Calculated properties

In3O2 (I4/mmm) was studied in DFT (PBEsol), where its total magnetic moment per formula unit equals 0.00 μB.

Hf2O8TaTi (P2) was studied in RPBE (remark: another spin order may be lower), where its total magnetic moment per formula unit equals 0.88 μB.

CuO6Sr2Ta (R-3) was studied in r²SCAN+U, where its total magnetic moment per formula unit equals 0.00 μB.

MnRu3V2 (P4/mmm) was studied in hybrid DFT (HSE06) (remark: not the ground state), where its total magnetic moment per formula unit equals 5.07 μB.

NiAs-type CrSe (P63/mmc) was studied in hybrid DFT (HSE06) (remark: not the ground state), where its total magnetic moment per formula unit equals 4.0 μB.

Within DFT (r2SCAN), HgO8Pb2U (Pmmm) is found to have a total magnetic moment per formula unit of 0.00 μB.

Within r²SCAN+rVV10, potassium vanadium trioxide (Pma2) is found to have a total magnetic moment per formula unit of 0.00 μB.

AgSmTe2 (R-3m) was studied in DFT (PBEsol) (remark: another spin order may be lower), where its total magnetic moment per formula unit equals 5.17 μB.

TiAl3 (I4/mmm) was studied in DFT (r2SCAN), where its total magnetic moment per formula unit equals 0.00 μB.

Tl2InTaS5 (Pnma) was studied in DFT (r2SCAN), where its total magnetic moment per formula unit equals 0.00 μB.

Within LAK, AlFe6Si (P4/mmm) is found to have a total magnetic moment per formula unit of 15.20 μB.

Within r²SCAN+U, C2ClCoNa3O6 (Fd-3) is found to have a total magnetic moment per formula unit of 0.00 μB.